Simulation summary

Co3AuSn6 (R-3m) / DFT (PBEsol) / density of states N(E) averaged over approximately EF ± 0.2 eV: 0.546 states/eV per atom / G_VRH: 47.42 GPa / VRH Young's modulus: 124.6 GPa / C11: 163.9 GPa / C12: 86.04 GPa / C13: 81.81 GPa
Sc2CoAgGa4 (Amm2) / r2SCAN meta-GGA / modulus of elasticity in shear: 54.3 GPa / Young's modulus E: 139 GPa / Poisson's coefficient ν: 0.28 / theoretical density: 6.76 g/cm3 / inverse volume compressibility: 105 GPa / elastic anisotropy index Aᵁ: 0.98
ordered Mg0.5Zn0.5Sc(110) surface (P4/mmm), 7.0 Å thick film / DFT (PBEsol) / electron work function: 3.58 eV
ordered Ga0.25Al0.75P (P-43m), V(P) / HSE06 hybrid DFT (remark: further charges may be stable) / (3+/+) level relative to the valence band maximum: 0.45 eV / (3+/+) level's depth below the conduction band minimum: 1.86 eV / (+/-) level relative to the valence band maximum: 1.58 eV / (+/-) level's depth below the conduction band minimum: 0.74 eV